Computed values

[DFT (PBEsol)] Li4YNbN4 (P2/m, #10): unit cell volume (Z = 1) = 101.0 Å³, volume per atom = 10.10 Å³